When In6ReO12 (R-3) (at 300 K) is calculated with r2SCAN meta-GGA, the lattice thermal conductivity within one 100 nm grain (a) is 1.6 W/(m K), the lattice thermal conductivity within one 100 nm grain (b) is 1.6 W/(m K) and the lattice thermal conductivity within one 100 nm grain (c) is 2.2 W/(m K).